With r2SCAN meta-GGA, we obtain for Ga₂MnSe₃S (space group P1, triclinic) a largest magnetic moment from the spin density integrated over an atomic sphere of 4.22 Bohr magnetons. With r2SCAN meta-GGA, we obtain for Cr8Co (space group I4/mmm) (+4.5% biaxial strain in the (001) plane) (remark: doubtful) a density of states within about 0.2 eV of the Fermi energy of 0.785 states/eV per atom, a DOS spin polarization near E_F of 12.16 %, a maximum atom-resolved spin moment of 1.649 Bohr magnetons, an energy difference ΔE with respect to the unstrained lattice of 55.00 meV per atom and a mean in-plane stress (negative in compression) of 14.89 GPa. With r²SCAN shifted to the HSE06 gap, we obtain for PtOsZr₂Sb₂ (space group I4̄2d, tetragonal) a zero-frequency electronic refractive index of 3.89, an optical permittivity ε_opt of 15.1, a refractive index at 589 nm of 4.97, an optical birefringence (λ → ∞) of 0.002, a birefringence Δn at 589 nm of 0.056 and a photon energy hν at the 1 per micron onset of direct absorption of 2.14 eV. Calculations on Ag3InGa2Se6 (space group I-4) with HSE06 with spin–orbit coupling yield an intrinsic a-axis conductivity per unit relaxation time (σ_a/τ) at T = 900 K of 0.0027 ×10¹⁸ per Ω m s and an undoped conductivity σ along lattice vector c divided by scattering time τ at 900 K of 0.0028 ×10¹⁸ per Ω m s. With r²SCAN+U+rVV10, we obtain for NiRbBr₃ (space group P6₃/mmc, hexagonal) an elastic constant C11 of 40.0 GPa, an elastic constant C12 of 13.4 GPa, an elastic constant C13 of 7.8 GPa, an elastic constant C33 of 53.0 GPa and an elastic constant C44 of 0.9 GPa. With r²SCAN+U, we obtain for SrMnGa2O6 (space group P21/c) a crystallographic density D_x of 5.70 g/cm3 and a formation energy ΔE_cp relative to the most competing phases of 75 meV per atom. Calculations on BiCa₂Ba₂SbS (space group I4mm, tetragonal) with r²SCAN+rVV10 yield a shear modulus of elasticity of 25.3 GPa, an E of 62.0 GPa, a Poisson ratio of 0.23, a crystallographic density D_x of 4.80 g/cm3, an inverse volume compressibility of 37.7 GPa and a universal elastic anisotropy index of 0.72. Calculations on 1T-ZrSe₂ (space group P3̄m1, trigonal) with r²SCAN with spin–orbit coupling (remark: The undoped crystal's own electrons and holes change the coefficient by 10 μV/K or more up to 10¹⁹ per cm³ at 600 K and up to 10¹⁹ at 900 K, and the second set's often at heavier doping and lower temperature too. Those values hang on the gap, and on giving electrons and holes the same relaxation time. r2SCAN usually makes a gap too narrow. HSE06 gives these bands a gap of 0.80 eV) yield an intrinsic a-axis conductivity per unit relaxation time (σ_a/τ) at room temperature of 0.00026 ×10¹⁸ per Ω m s, an intrinsic a-axis conductivity per unit relaxation time (σ_a/τ) at T = 600 K of 0.095 ×10¹⁸ per Ω m s, an intrinsic a-axis conductivity per unit relaxation time (σ_a/τ) at T = 900 K of 0.93 ×10¹⁸ per Ω m s, an undoped conductivity σ along lattice vector c divided by scattering time τ at room temperature of 0.00028 ×10¹⁸ per Ω m s, an undoped conductivity σ along lattice vector c divided by scattering time τ at 600 K of 0.082 ×10¹⁸ per Ω m s and an undoped conductivity σ along lattice vector c divided by scattering time τ at 900 K of 0.67 ×10¹⁸ per Ω m s. With DFT-LDA, we obtain for CdBH5 (space group C2/c) a harmonic average of the effective mass of holes over crystal directions of 1.005 m0. Calculations on SrN (space group C2/m, monoclinic) with r2SCAN meta-GGA yield an average Sr Bader charge of 1.36 e and an average N Bader charge of -1.36 e. Calculations on MoCsF₅ (space group C2/c, monoclinic) with r²SCAN+U shifted to the HSE06 gap yield a zero-frequency electronic refractive index of 1.55, an optical permittivity ε_opt of 2.41, a refractive index at 589 nm of 1.57, an optical birefringence (λ → ∞) of 0.063, a birefringence Δn at 589 nm of 0.067 and a V-number of 41. With r2SCAN meta-GGA, we obtain for TmGaO3 (space group P63cm) a largest eigenvalue of κ_lat (r2SCAN, phonon BTE, T = 300 K) of 17.66 W/m·K and a relative increase in r²SCAN κ_lat at room temperature on removing phonon-isotope scattering of 0.72 %. With r2SCAN meta-GGA, we obtain for Ni₂Ta₃Hf (space group Fmm2, orthorhombic) a density of states at the Fermi level with spin-orbit coupling of 0.93 per eV per atom and a cohesive energy E_c including the spin-orbit interaction of 6.54 eV atom⁻¹. Calculations on hole-type charge carriers in LT-Mo₂ZrO₈ with HSE06 with spin–orbit coupling yield a Seebeck coefficient at room temperature and a carrier concentration of 1e+18 cm⁻³ of 706 μV K⁻¹, a Seebeck coefficient at room temperature and a carrier concentration of 1e+19 cm⁻³ of 508 μV K⁻¹, a Seebeck coefficient at room temperature and a carrier concentration of 1e+20 cm⁻³ of 312 μV K⁻¹ and a Seebeck coefficient at room temperature and a carrier concentration of 1e+21 cm⁻³ of 132 μV K⁻¹. With r²SCAN+rVV10, we obtain for Sb-121 Mossbauer data on Sc₂K₂Sb₂O (space group I4/mmm, tetragonal) a chemical isomer shift of antimony with respect to InSb of 1.26 mm/s, a signed quadrupole coupling constant (QCC) of Sb of -0.43 mm/s, an electric field gradient V_zz at Sb of 0.98 ×10²¹ V/m² and a η of the EFG at Sb of 0.00. With r²SCAN+rVV10, we obtain for the Ag (110)–1L SnS₂ interface an unrelaxed interfacial cleavage energy of 0.979 J m⁻², a monolayer–substrate separation of 2.223 Å, a contact work function of 4.151 eV and a shift of the vacuum level caused by the 2D overlayer of 0.918 eV. Calculations on Fᵢ in Y₃KF₁₀ (space group Fm3̄m, cubic) with DD-RSH-CAM yield a (+1/0) CTL above the VBM of 2.78 eV, a (+1/0) CTL below the CBM of 10.08 eV, a (0/−1) CTL above the VBM of 4.02 eV and a (0/−1) CTL below the CBM of 8.85 eV. Calculations on monoclinic BiBaO₃ (space group C2/m, monoclinic) with r2SCAN meta-GGA yield an electric field gradient V_zz at Ba of -6.17 ×10²¹ V/m², a η of the EFG at Ba of 0.63, an absolute value of eQV_zz/h at the barium nucleus of 35.2 MHz and a highest zero-field quadrupole resonance frequency of the Ba nuclei of 18.7 MHz. Calculations on K₂RbFrOCl₂ (space group I4mm, tetragonal) with PET-MAD-S 1.6 (machine-learned potential) yield an elastic constant C44 of 5.38 GPa, a Hill-averaged Poisson ratio of 0.276, a longitudinal sound speed in the polycrystalline material of 2.774 km/s, a speed of sound (shear waves, polycrystal) of 1.543 km/s and a Debye temperature from elastic wave velocities of 158.8 K. With DFT (PBEsol), we obtain for Al₁₃Ta₂Hf₂NaSi (space group P4/nmm, tetragonal) a magnetic moment of 0.00 Bohr magnetons per atom. With r²SCAN with HSE06 band edges, we obtain for Cl_O in SrTeO₄ (space group Pbcn, orthorhombic) (defect on 8d at 0.21, 0.33, 0.13, under the growth conditions where it forms most easily) (remark: further charges may be stable) a formation energy with the Fermi level at midgap of 1.12 eV. Calculations on Ga₆AgSr (space group P4/mmm, tetragonal) with r2SCAN meta-GGA yield an ω_p of 5.23 eV, a v_F,rms of 8.76 ×10⁵ m/s, a bulk resistivity × electron mean free path of 16.8 ×10⁻¹⁶ Ω m², a min. plasma freq. of 3.58 eV, a max. plasma freq. of 5.89 eV and a ρλ along the most favorable axis of 13.5 ×10⁻¹⁶ Ω m². With SG4, we obtain for In₃Se₂S₂ (space group C2/m, monoclinic) a V/N of 23.1 A^3/atom. Calculations on SrTa₂O₆ (101) [Pnma] covered by PtSe₂ (0001) [P3̄m1] with r²SCAN+rVV10 with HSE06 band edges (remark: this method failed a lab check: a barrier's change between two metals on one substrate) yield an n-type Schottky barrier of 2.86 eV and a p-type Schottky barrier of 1.94 eV. Calculations on GaRu₃Mn₂ (space group Cmmm, orthorhombic) with r2SCAN meta-GGA yield a shear modulus of elasticity of 114 GPa, an E of 290 GPa, a Poisson ratio of 0.27, a crystallographic density D_x of 9.99 g/cm3, an inverse volume compressibility of 214 GPa and a universal elastic anisotropy index of 0.83. With r²SCAN with HSE06 band edges, we obtain for V_Ca in Zr₃Ca₂O₈ (space group C2/m, monoclinic) (remark: further charges may be stable) a ZPL of the conduction-band-to-defect transition (initial charge state -1) of 3.94 eV, a reorganization energy for electron capture by the q = -1 defect of 1.48 eV, an average phonon energy for electron capture in charge state -1 of 55 meV, a HR factor S, lower limit (e⁻ capture, charge state -1) of 26.9, a classical barrier for nonradiative electron capture in the -1 charge state of 1.02 eV and a PL peak position for radiative electron capture by the -1 charge state of 2.46 eV. Calculations on YbBO₃H (space group P2₁/c, monoclinic) with r2SCAN meta-GGA yield an Yb 5d projected DOS at the Fermi level (states/eV per Yb atom) of 0.002, an Yb 4f projected DOS at the Fermi level (states/eV per Yb atom) of 0.56, a H 1s projected DOS at the Fermi level (states/eV per H atom) of 0.00, a B 2p projected DOS at the Fermi level (states/eV per B atom) of 0.001 and an O 2p projected DOS at the Fermi level (states/eV per O atom) of 0.002. With r2SCAN meta-GGA, we obtain for Sn₆CoSb (space group C2/m, monoclinic) an average Bader volume of Co of 15.6 Å^3, an average Bader volume of Sn of 28.5 Å^3 and an average Bader volume of Sb of 34.3 Å^3. Calculations on the Au₂O₃ (110) [Fdd2]/CsPbBr₃ (010) [Pnma] interface with r²SCAN+rVV10 yield an interfacial work of separation of 1.50 J m⁻², a minimum interfacial distance of 2.17 Å and an interface dipole barrier of -0.516 eV. Calculations on Se_P in monoclinic GeP (4i site, fractional coordinates 0.04, 0, 0.33, growth regime where this defect forms most readily) with r²SCAN+rVV10 with HSE06 band edges yield a defect formation energy ΔH_D,q (q = +1, E_F = E_V) of 0.26 eV. Calculations on CuKSe (space group Cmcm, orthorhombic) (same cell size and shape as KCuS) with DFT (PBEsol) (remark: without LO-TO splitting) yield a top zone-centre optical mode of 344 1/cm. With r2SCAN meta-GGA, we obtain for Au₄Ag₄Sb (space group I4/mmm, tetragonal) an E_form of -0.01 eV atom⁻¹.